We ran r2SCAN+rVV10 on Fm-3m TiN(100) on R-3 CaPdF6(01-12) (remark: this method failed a lab check: work of separation) and found that its work of separation is 3.73 J/m².

When a face-centered cubic gold(110)/monoclinic hafnium trisulfide (001) stack is calculated with r2SCAN+rVV10 (remark: this method failed a lab check: work of separation), the work of separation is 0.677 J/m².

We ran r2SCAN+rVV10 on a rhodium(001)/rock salt-type lithium fluoride (110) stack (remark: this method failed a lab check: a work of adhesion's change between two substrates) and found that its work of separation is 0.72 J/m², its work of adhesion (at most twice the metal's surface energy) is 0.72 J/m² and its contact angle is 140 degrees.

We ran r2SCAN+rVV10 on a hexagonal molybdenum phosphide (10-11)/hexagonal BaAg5(10-10) stack and found that its work of separation is 1.94 J/m², its shortest distance across is 2.77 Å and its contact potential is 1.87 eV.

We ran r2SCAN+rVV10 on a rhombohedral Sb2Te2Se(0001)/cubic calcium selenide (100) stack and found that its work of separation is 0.31 J/m², its shortest distance across is 3.53 Å and its interface dipole is 0.25 eV.

When a tetragonal barium orthostannate (001)/silicon carbide (110) [F-43m] stack is calculated with r2SCAN+rVV10, the work of separation is 1.15 J/m², the shortest distance across is 1.64 Å and the interface dipole is -4.02 eV.

When P-3m1 SnS2(0001) on Pbam Bi2Al4O9(010) is calculated with r2SCAN+rVV10, the work of separation is 0.132 J/m², the shortest distance across is 3.35 Å and the interface dipole is 0.0262 eV.

We ran r2SCAN+rVV10 on a hexagonal cadmium selenide (10-10)/orthorhombic strontium metavanadate (100) stack and found that its work of separation is 0.20 J/m², its shortest distance across is 2.58 Å and its interface dipole is -0.43 eV.

When a body-centered cubic lithium(110)/orthorhombic AuSn4(010) stack, coincidence cell 2 is calculated with r2SCAN+rVV10, the work of separation is 1.58 J/m², the shortest distance across is 2.63 Å and the contact potential is -1.10 eV.

We ran r2SCAN+rVV10 on a B1 erbium arsenide (100)/hexagonal tungsten disulfide (0001) stack (remark: this method failed a lab check: work of separation) and found that its work of separation is 0.39 J/m².

When a cubic barium selenide (100)/cubic aluminum phosphide (110) stack is calculated with r2SCAN+rVV10, the work of separation is 0.45 J/m², the shortest distance across is 2.51 Å and the interface dipole is -1.48 eV.

When a trigonal CaMg2As2(0001)/tetragonal bismuth oxyselenide (103) stack is calculated with r2SCAN+rVV10, the work of separation is 1.08 J/m² and the shortest distance across is 1.96 Å.

When a tetragonal ditantalum silicide (101)/cubic boron arsenide (110) stack is calculated with r2SCAN+rVV10 (remark: this method failed a lab check: work of separation), the work of separation is 2.88 J/m².

When a face-centered cubic gold(111)/monoclinic yttrium tantalate (010) stack is calculated with r2SCAN+rVV10 (remark: this method failed a lab check: work of separation), the work of separation is 0.516 J/m².

We ran r2SCAN+rVV10 on a 3C-Ag(111)/rhombohedral indium fluoride (0001) stack (remark: this method failed a lab check: work of separation) and found that its work of separation is 0.59 J/m².

We ran r2SCAN+rVV10 on a titanium nitride (001)/Si-terminated W5Si3-type pentamolybdenum trisilicide (110) stack and found that its work of separation is 1.42 J/m², its work of adhesion (at most twice the metal's surface energy) is 1.42 J/m², its contact angle is 102 degrees and its spacing is 2.11 Å.

We ran r2SCAN+rVV10 on a monoclinic magnesium metavanadate (001)/wurtzite-derived Zn2PN3(100) stack and found that its work of separation is 0.71 J/m², its shortest distance across is 1.90 Å and its interface dipole is -0.38 eV.

We ran r2SCAN+rVV10 on a NaCl-type sodium iodide (100)/trigonal CaCd2Sb2(10-11) stack and found that its work of separation is 0.331 J/m², its shortest distance across is 3.15 Å and its interface dipole is -0.563 eV.

When Ag(111) on HfO2(100) (polar orthorhombic hafnia structure) is calculated with r2SCAN+rVV10 (remark: this method failed a lab check: a work of adhesion's change between two substrates), the work of separation is 0.69 J/m², the work of adhesion (at most twice the metal's surface energy) is 0.69 J/m² and the contact angle is 117 degrees.

When a tetragonal cadmium silicon arsenide (101)/tetragonal silver indium sulfide (101) stack, coincidence cell 2 is calculated with r2SCAN+rVV10, the work of separation is 0.62 J/m², the shortest distance across is 2.52 Å and the interface dipole is -0.76 eV.

When a cubic potassium hexachlorostannate (110)/orthorhombic dicalcium silicate (100) stack is calculated with r2SCAN+rVV10, the work of separation is 0.567 J/m², the shortest distance across is 2.79 Å and the interface dipole is 1.62 eV.

We ran r2SCAN+rVV10 on an orthorhombic scandium monosilicide (001)/cubic Mo3Ge(100) stack and found that its work of separation is 3.83 J/m², its shortest distance across is 2.36 Å and its contact potential is -0.387 eV.

When a cobalt(0001)/molybdenum disilicide-type molybdenum disilicide (001) stack is calculated with r2SCAN+rVV10 (remark: this method failed its lab check), the work of separation is 4.01 J/m², the work of adhesion (at most twice the metal's surface energy) is 4.01 J/m² and the contact angle is 55 degrees.

We ran r2SCAN+rVV10 on P4/nmm ZrS(001) on 4H SiC(11-20) (remark: this method failed a lab check: work of separation) and found that its work of separation is 2.23 J/m².

We ran r2SCAN+rVV10 on a cubic strontium titanate (100)/tetragonal strontium molybdate (001) stack and found that its work of separation is 1.20 J/m², its shortest distance across is 2.20 Å and its interface dipole is 0.925 eV.

We ran r2SCAN+rVV10 on Pm-3m ScPd3(111) on P63mc AlN(11-20) (remark: this method failed a lab check: work of separation) and found that its work of separation is 2.23 J/m².

When a cubic yttrium phosphide (100)/cubic beryllium selenide (110) stack is calculated with r2SCAN+rVV10 (remark: this method failed a lab check: work of separation), the work of separation is 0.332 J/m².

We ran r2SCAN+rVV10 on R-3m LaCuO2(01-12) on R-3 ScCl3(0001) and found that its work of separation is 0.31 J/m², its shortest distance across is 3.36 Å and its interface dipole is -0.28 eV.

When a monoclinic vanadium tetrasulfide (11-1)/rhombohedral RbTbS2(10-14) stack is calculated with r2SCAN+rVV10, the work of separation is 0.331 J/m², the shortest distance across is 3.06 Å and the interface dipole is 0.321 eV.

We ran r2SCAN+rVV10 on a hexagonal scandium diboride (10-11)/trigonal Ag2BaS2(0001) stack (remark: this method failed a lab check: work of separation) and found that its work of separation is 1.46 J/m².

We ran r2SCAN+rVV10 on a tetragonal dimolybdenum nitride (001)/tetragonal praseodymium oxybromide (001) stack (remark: this method failed a lab check: work of separation) and found that its work of separation is 0.58 J/m².

We ran r2SCAN+rVV10 on a cubic LaCd(110)/monoclinic Pt6Si5(001) stack and found that its work of separation is 2.92 J/m², its shortest distance across is 2.79 Å and its contact potential is -1.87 eV.